DFT results

- TlK<sub>3</sub>Br<sub>4</sub> in I4/mmm, no. 139: hybrid DFT (HSE06) theoretical energy gap 3.97 eV
- MnMgBi<sub>2</sub>O<sub>6</sub> in R3, no. 146: r2SCAN+U abs(m<sub>spin</sub>) on Mn (SOC) 2.59 μB
- Ni<sub>4</sub>PdPt in F-43m, no. 216: DFT-PBEsol (remark: without LO-TO splitting) ω<sub>max</sub>(Γ) 411 cm^-1
- NbAg<sub>2</sub>RbSe<sub>4</sub> in Ama2, no. 40: r2SCAN+rVV10 hull distance 5 meV per atom, E<sub>coh</sub> per atom 3.86 eV per atom, crystallographic density D<sub>x</sub> 4.99 g/cm3
- Ba<sub>2</sub>GeSb<sub>4</sub>S<sub>10</sub> in P4<sub>2</sub>/mbc, no. 135: r2SCAN+rVV10 theoretical energy gap 1.41 eV
- Sr2MnPaO6 in I4/mmm: r2SCAN+U number of electrons in occupied 2p states per O atom 4.9, centre of gravity of the occupied O 2p states with respect to the top of the valence band -3.61 eV
- Zr<sub>2</sub>TiS<sub>5</sub>Se in Cm, no. 8: rev-vdW-DF2 theoretical smallest direct gap 0.511 eV
- Rb4AuS in P4/nmm: r2SCAN+rVV10 magnetization M 0.00 μB per atom
- Zn<sub>17</sub>Ba<sub>2</sub> in R-3m, no. 166: DFT (r2SCAN) unscreened Drude plasma frequency ħω_p 3.77 eV, energy of the lowest plasmon mode 11.26 eV, quasi-static Q<sub>LSPR</sub> (−ε<sub>1</sub>/ε<sub>2</sub>) at 633 nm 0.47, solar energy absorption of an opaque layer 28 %, VLT (10 nm film) 13 %, hyperbolic bandwidth 0.00 eV
- Sr2PbSe3 in Immm: r2SCAN + SOC spin splitting of the valence band 0.00 meV, linear spin-splitting coefficient for holes 0.00 eV Å, conduction-band spin splitting 0.00 meV, spin-splitting strength α in the conduction band 0.00 eV Å
- CoPrC<sub>2</sub> in Cc, no. 9: PBEsol+DMFT (remark: 4f levels left out) theoretical energy gap 0.00 eV
- Sc2Au2Zn3 in C2/m: DFT (r2SCAN) Zn–Zn nearest-neighbor distance 2.45 Å, closest Au–Zn contact distance 2.61 Å, closest Sc–Au contact distance 2.84 Å
- InZn<sub>3</sub>Ba<sub>2</sub> in Fmmm, no. 69: DFT (r2SCAN) DOS at E<sub>F</sub> 0.89 per eV per atom
- titanium triselenide in Cmcm, no. 63, +1.2% biaxial strain in the (010) plane: r2SCAN+D3(BJ) first-shell Se bond distance (max.) 3.055 Å, (010) out-of-plane strain -0.517 %
- NpRb<sub>4</sub>Se<sub>5</sub> in I4, no. 79: r2SCAN+rVV10 intraband plasma frequency 0.83 eV, Fermi velocity v<sub>F</sub> (rms) 1.13 ×10⁵ m/s, interconnect figure of merit ρλ 112 ×10⁻¹⁶ Ω m², lowest Drude plasma frequency 0.37 eV, Drude plasma energy (maximum over directions) 1.34 eV, best-axis ρλ 56.0 ×10⁻¹⁶ Ω m²
- Cs2PdF6 in Fm-3m: DFT (r2SCAN) rms atomic displacement of cesium per Cartesian direction at 0 K 0.049 Å, rms atomic displacement of palladium per Cartesian direction at 0 K 0.042 Å, rms atomic displacement of fluorine per Cartesian direction at 0 K 0.073 Å
- Nb<sub>2</sub>S<sub>9</sub> in P-1, no. 2, vacancy on the Nb sublattice (VNb), site 2i at 0.41 0.4 0.36: r2SCAN+rVV10 with HSE06 band edges (remark: further charges may be stable; From another starting structure this defect rearranged the whole cell, so a lower form exists, its energies are upper limits, and its levels may be wrong) Franck-Condon shift d<sub>FC</sub> for capture of an electron by a center of charge 0 0.38 eV, ⟨ħω⟩ (e⁻ capture, initial q = 0) 25 meV, luminescence band width at 300 K for capture of an electron by the defect with charge 0 0.34 eV
- PbHf<sub>4</sub>SiAs<sub>6</sub> in I-42m, no. 121: rev-vdW-DF2 cell volume per atom 20.0 Å³ per atom
- Co<sub>5</sub>Ni in P2/m, no. 10: r2SCAN+rVV10 magnetization M 1.64 μB per atom
- FeCuCa<sub>2</sub>O<sub>3</sub>Se in P4/nmm, no. 129: DFT (r2SCAN) formation energy from the elements -2.07 eV per atom
- CoHoGe<sub>2</sub> in Cmcm, no. 63: DFT (r2SCAN) number of electrons in occupied 5d states per Ho atom 2.2, occupied Ho 5d band centre relative to E<sub>F</sub> -2.91 eV, number of electrons in occupied 3d states per Co atom 8.0, occupied Co 3d band centre relative to E<sub>F</sub> -1.64 eV, number of electrons in occupied 4s states per Ge atom 1.3, occupied Ge 4s band centre relative to E<sub>F</sub> -9.22 eV
- CdPbAg<sub>2</sub>Cl<sub>6</sub> in R-3, no. 148: r2SCAN+rVV10 shifted to the HSE06 gap n<sub>⊥c</sub> (λ = 589 nm) 2.00, index of refraction for c-polarized light (589 nm) 2.02
- Pt<sub>4</sub>Fe<sub>5</sub> in I4/mmm, no. 139, spins alternating (001) planes: TM near-Fermi-level density of states (DOS, window half-width ≈ 0.4 eV) 0.972 states/eV per atom, highest spin magnetic moment among all atomic sites 2.611 μB
- tetragonal Ta<sub>2</sub>Ni(110) on a SiO<sub>2</sub>(101) [P4<sub>1</sub>2<sub>1</sub>2] substrate: r2SCAN+rVV10 d<sub>min</sub> (film–substrate) 2.12 Å, interfacial dipole energy -2.07 eV